Calculated properties

- Sb2S2Te, 2D sheet, bilayer, one layer rotated by 180°, S directly above S: PET-OMAD-S+D3(BJ) (machine-learned potential) binding energy of the two layers 0.339 J/m²